First-principles data

At the DFT (r2SCAN) level, Au₃CsTe₂ [No. 164] shows a volumetric mass density of 7.564 g/cm^3, a mean distance to the closest neighbouring atom of 2.842 Å, a lattice parameter a of 6.765 Å, a cell length c of 5.422 Å and an average nearest-neighbor distance at the 3-coordinate Te site of 2.604 Å.
Measurements on LiInS2 (orthorhombic, Pna21) find a density of 3.54 g/cm³. According to DFT (r2SCAN), lithium thioindate (LiInS₂) [No. 115] has a volumetric mass density of 3.40 g/cm^3 and a crystal binding energy relative to isolated atoms of 3.60 eV/atom.
At the DFT (r2SCAN) level, BaCo2Ga3Al6 [P6/mmm] shows a volumetric mass density of 4.90 g/cm^3, a crystal binding energy relative to isolated atoms of 3.84 eV/atom and a total density of states (TDOS) at EF of 0.14 per eV per atom.
According to DFT-PBE, Heusler Cu₂InLa (NSP calculation) has a volumetric mass density of 7.69 g/cm^3, a crystal binding energy relative to isolated atoms of 3.68 eV/atom and a total density of states (TDOS) at EF of 0.40 per eV per atom.
According to r2SCAN+U, BaMo₂O₄ [No. 13] has a volumetric mass density of 6.02 g/cm^3.
At the DFT (r2SCAN) level, Ba₂C₂O [No. 164] shows a volumetric mass density of 4.81 g/cm^3, an E_hull (compound itself excluded from the hull) of 142 meV atom⁻¹ and a crystal binding energy relative to isolated atoms of 5.47 eV/atom.
According to DFT (r2SCAN), PtZn [No. 221] has a volumetric mass density of 15.30 g/cm^3, a crystal binding energy relative to isolated atoms of 4.15 eV/atom and a total density of states (TDOS) at EF of 0.463 per eV per atom.
At the DFT (r2SCAN) level, Hg3V2O8 [R-3m] shows a volumetric mass density of 7.47 g/cm^3, an E_hull (compound itself excluded from the hull) of 60 meV atom⁻¹ and a crystal binding energy relative to isolated atoms of 4.07 eV/atom.
At the DFT (r2SCAN) level, Cu₅LiO₈ [No. 119] shows a volumetric mass density of 5.48 g/cm^3, a crystal binding energy relative to isolated atoms of 3.88 eV/atom and a total density of states (TDOS) at EF of 0.203 per eV per atom.
Measurements on Li3Bi (Fm-3m) find a density of 4.98 g/cm³ (cubic). According to r2SCAN+rVV10, cubic Li3Bi [Fm-3m] has a volumetric mass density of 5.13 g/cm^3, an E_hull (compound itself excluded from the hull) of -66 meV atom⁻¹ and a crystal binding energy relative to isolated atoms of 2.47 eV/atom.
In experiments on BaIF (P4/nmm), the density is 5.45 g/cm³ (Eu-doped). At the optB86b-vdW level, matlockite-type barium fluoroiodide shows a volumetric mass density of 5.51 g/cm^3 and an E_hull (compound itself excluded from the hull) of -65 meV atom⁻¹.
According to DFT (r2SCAN), cubic double perovskite Ba₂CaMoO₆ has a volumetric mass density of 5.70 g/cm^3, an E_hull (compound itself excluded from the hull) of -46 meV atom⁻¹ and a crystal binding energy relative to isolated atoms of 5.83 eV/atom.
As measured, Nd2O3 (P-3m1) has a density of 7.31 g/cm³. According to DFT-PBEsol, B-type Nd2O3 [C2/m] has a volumetric mass density of 7.23 g/cm^3.
In experiments on GaSbO4 (tetragonal, P42/mnm), the density is 6.57 g/cm³ (powder, from lattice parameters, X-ray density). At the DFT (r2SCAN) level, gallium antimonate (GaSbO₄) [No. 109] shows a volumetric mass density of 6.58 g/cm^3 and a crystal binding energy relative to isolated atoms of 4.59 eV/atom.
At the DFT (r2SCAN) level, C₃Cs₂O₇ [No. 4] shows a volumetric mass density of 3.02 g/cm^3, an E_hull (compound itself excluded from the hull) of 50 meV atom⁻¹ and a crystal binding energy relative to isolated atoms of 5.25 eV/atom.
At the DFT (r2SCAN) level, PtSr [No. 194] shows a volumetric mass density of 8.53 g/cm^3, an E_hull (compound itself excluded from the hull) of -17 meV atom⁻¹, a crystal binding energy relative to isolated atoms of 4.64 eV/atom and a total density of states (TDOS) at EF of 0.31 per eV per atom.
According to DFT (r2SCAN), Cr₄Fe₂S₇Te [No. 160] has a volumetric mass density of 4.32 g/cm^3 and a crystal binding energy relative to isolated atoms of 4.13 eV/atom.
According to DFT (r2SCAN), KSbSn [No. 186] has a volumetric mass density of 4.21 g/cm^3, an E_hull (compound itself excluded from the hull) of -40 meV atom⁻¹ and a crystal binding energy relative to isolated atoms of 2.66 eV/atom.
According to r2SCAN+rVV10, PoSr₂Te₄ [No. 65] has a volumetric mass density of 5.24 g/cm^3 and a crystal binding energy relative to isolated atoms of 3.45 eV/atom.
According to DFT (r2SCAN), Cu₃Mn₄NaO₁₂ [No. 204] has a volumetric mass density of 5.71 g/cm^3, a crystal binding energy relative to isolated atoms of 4.58 eV/atom and a total density of states (TDOS) at EF of 0.29 per eV per atom.
According to r2SCAN+rVV10, Cu4NiTiSe4 [I-4] has a volumetric mass density of 6.39 g/cm^3, an E_hull (compound itself excluded from the hull) of 156 meV atom⁻¹ and a crystal binding energy relative to isolated atoms of 4.09 eV/atom.
According to DFT (r2SCAN), BNaO₅Te [No. 15] has a volumetric mass density of 4.93 g/cm^3, an E_hull (compound itself excluded from the hull) of 59 meV atom⁻¹ and a crystal binding energy relative to isolated atoms of 4.66 eV/atom.
In experiments on SbF3 (orthorhombic, Ama2), the density is 4.379 g/cm³ (294 K). At the r2SCAN+D3 level, SbF3 [Pnma] shows a volumetric mass density of 4.77 g/cm^3 and an E_hull (compound itself excluded from the hull) of -78 meV atom⁻¹.
At the DFT (r2SCAN) level, KMgPO4·6H2O [Pmn21] shows a volumetric mass density of 1.91 g/cm^3, an E_hull (compound itself excluded from the hull) of -6 meV atom⁻¹ and a crystal binding energy relative to isolated atoms of 4.02 eV/atom.